Y4NiS3 (P2/c) | r2SCAN, harmonic | highest lattice vibrational frequency from the r2SCAN meta-GGA: 287 cm⁻¹ | minimum r2SCAN phonon frequency at cell-doubling zone-boundary points (negative if imaginary): 45 cm⁻¹ | band-edge frequency ratio f_upper/f_lower of the first phononic bandgap calculated with r2SCAN (1 if no gap exists): 1.16 | volumetric heat capacity at 298 K in the harmonic approximation (r2SCAN): 1.789 MJ/(m³·K)
AlCo₄Mn₃ (I4/mmm) | r2SCAN, harmonic | highest lattice vibrational frequency from the r2SCAN meta-GGA: 362 cm⁻¹ | minimum r2SCAN phonon frequency at cell-doubling zone-boundary points (negative if imaginary): 125 cm⁻¹ | band-edge frequency ratio f_upper/f_lower of the first phononic bandgap calculated with r2SCAN (1 if no gap exists): 1.04 | volumetric heat capacity at 298 K in the harmonic approximation (r2SCAN): 3.226 MJ/(m³·K)